When HfSi2O6 [C2/c] is calculated with r2SCAN, the unit-cell volume (36 atoms) is 456.1 Å³.
We ran r2SCAN+rVV10 on Ga8Sb7As [F-43m] and found that its unit cell volume is 1772 Å³, its number of formula units Z is 4 and its volume per atom is 27.69 Å³.
When TiVSi [P-62m] is calculated with PBEsol, the cell volume V is 126.9 Å³, the number of formula units Z is 3 and the volume per atom is 14.10 Å³.
We ran r2SCAN on ScNiP [Pnma] and found that its cell volume V (Z = 4) is 166.4 Å³.
When Ag3Au4Ga [Immm] is calculated with r2SCAN, the cell volume V (Z = 2) is 277.1 Å³ and the volume per atom is 17.32 Å³.
We ran PET-MAD-S 1.6 (machine-learned potential) on RbIF<sub>6</sub> [R-3m] and found that its cell volume V (hexagonal axes) is 442.5 Å³ and its number of formula units Z is 3.
When SrAgBi [P6<sub>3</sub>mc] is calculated with r2SCAN, the unit cell volume is 181.3 Å³ and the number of formula units Z is 2.
We ran r2SCAN+U on NH<sub>4</sub>Cu(HSeO<sub>3</sub>)<sub>2</sub>Cl [P2<sub>1</sub>2<sub>1</sub>2<sub>1</sub>] and found that its volume of the conventional unit cell (Z = 4) is 790.8 Å³.
We ran r2SCAN on TiMg<sub>2</sub> [P6/mmm] and found that its volume of the unit cell (3 atoms) is 60.31 Å³ and its volume per atom is 20.10 Å³.
When Ti3Mo [Fm-3m] is calculated with r2SCAN, the unit cell volume is 264.5 Å³ and the number of formula units Z is 4.
When Ti2ZnAl3 [P2/m] is calculated with PBEsol, the cell volume V is 91.64 Å³ and the number of formula units Z is 1.
When Ca<sub>2</sub>BiI [P4/mmm] is calculated with PET-OMat-S (machine-learned potential), the cell volume (4 atoms) is 139.4 Å³.
When GaZn [Fmm2] is calculated with PET-MAD-S 1.6 (machine-learned potential), the unit cell volume is 138.6 Å³, the number of formula units Z is 4 and the volume per atom is 17.32 Å³.
We ran PBEsol on Lu2Sc3N5 [Immm] and found that its conventional cell volume is 238.3 Å³ and its number of atoms in the cell is 20.
We ran PBE on Sn<sub>2</sub>GeSi<sub>4</sub> [R3m] and found that its volume of the unit cell (hexagonal axes, Z = 6) is 1045 Å³.
When TaTe<sub>2</sub> (tantalum ditelluride) [Pa-3] is calculated with AM05, the unit cell volume is 311.4 Å³, the number of atoms in the cell is 12 and the volume per atom is 25.95 Å³.